Q: What does dielectric-dependent PBE0 give for the a-Sc$_{0.8}$Hf$_{0.2}$O$_{1.37}$N$_{0.15}$/GaN insulator-semiconductor interface (remark: a learned potential made the glass)?
A: The computed insulator gap is 5.037 eV.

Task: estimate the dielectric-dependent PBE0 result for the a-HfTiO$_4$/InAlAs$_2$ insulator-semiconductor interface (remark: a learned potential made the glass; this method failed its lab check).
Answer: computed insulator gap 5.130 eV